| formula | symmetry | theory | ρλ along the worst axis [×10⁻¹⁶ Ω m²] |
|---|---|---|---|
| tetragonal RuNi2La3 | P4/mmm, No. 123 | DFT (r2SCAN) | 17.8 |